{"formula": "Zn4Be3Si3O12S", "sg": "P-43n", "xc": "r2SCAN", "largest shear thickness coupling k2 [%]": 0.1, "largest clamped film e31f [C/m²]": 0.07, "largest harvesting figure [GPa]": 0.09}
{"formula": "Ge7Si9", "sg": "Pm", "xc": "r2SCAN", "remark": "without LO-TO splitting", "highest zone-center phonon frequency [cm-1]": 492}
{"formula": "cubic Y3TiO (yttrium titanium oxide)", "sg": "Pm-3m", "case": "on the lattice of Y3ZrO", "xc": "PBEsol", "density of states within about 0.2 eV of the Fermi level [states/eV per atom]": 1.420, "Drude plasma energy (mean over directions) [eV]": 2.906, "resistivity times mean free path, ρλ (mean over directions) [10⁻¹⁶ Ω m²]": 14.30}
{"formula": "L12 Fe3Ga", "sg": "Pm-3m", "xc": "HSE06", "net magnetic moment [μB/atom]": 2.05}
{"formula": "Sr4SbBiO", "sg": "I4mm", "xc": "r2SCAN+D3(BJ)-ATM", "lowest optical phonon at the zone centre (negative if imaginary) [cm⁻¹]": 60.61, "mean electronic relative permittivity": 7.606, "long-wavelength refractive index (mean over directions)": 2.758}
{"formula": "rhombohedral Y4PdZn2Al intermetallic", "sg": "R-3m", "xc": "PET-OMat-S (machine-learned potential)", "volume [Å³/atom]": 22.7}
{"formula": "monoclinic O5SiW", "sg": "C2/c", "case": "hole carriers", "xc": "r2SCAN+SOC", "Seebeck coefficient at 300 K (doping 1e+18 per cm³) [μV/K]": 715, "Seebeck coefficient at 300 K (doping 1e+19 per cm³) [μV/K]": 517, "Seebeck coefficient at 300 K (doping 1e+20 per cm³) [μV/K]": 320, "Seebeck coefficient at 300 K (doping 1e+21 per cm³) [μV/K]": 137}
{"formula": "Ba2Hf7O16", "sg": "R-3", "xc": "Boltzmann equation in r2SCAN", "share of the lattice thermal conductivity that is tunnelling between modes at 300 K by the Boltzmann equation in r2SCAN [%]": 14.00, "ratio of the best direction's lattice thermal conductivity to the worst's at 300 K by the Boltzmann equation in r2SCAN": 1.56, "lattice thermal conductivity in its worst direction at 300 K by the Boltzmann equation in r2SCAN [W/(m K)]": 3.93, "mean width of the phonons, as a share of their frequency, at 300 K by the Boltzmann equation in r2SCAN [%]": 2.70, "mean lattice thermal conductivity in r2SCAN at 300 K [W/(m K)]": 4.67}
{"formula": "orthorhombic Ni5Al6 intermetallic", "sg": "Immm", "xc": "r2SCAN", "elastic constant (C44) [GPa]": 107, "elastic constant (C55) [GPa]": 62.9, "elastic constant (C66) [GPa]": 112}
{"formula": "hexagonal W2N (tungsten nitride)", "sg": "P6_3/mmc", "xc": "r2SCAN", "bulk modulus [GPa]": 375}
{"formula": "tetragonal La2Ir4CuP3 (lanthanum iridium copper phosphide)", "sg": "P-4m2", "xc": "r2SCAN", "mean Bader charge (La) [e]": 1.62, "mean Bader charge (Ir) [e]": -0.65, "mean Bader charge (Cu) [e]": 0.14, "mean Bader charge (P) [e]": -0.26}
{"formula": "orthorhombic CsSm2CuSe4 (cesium samarium copper selenide)", "sg": "Cmcm", "xc": "r2SCAN+rVV10", "distance to the next valence band [eV]": 0.00}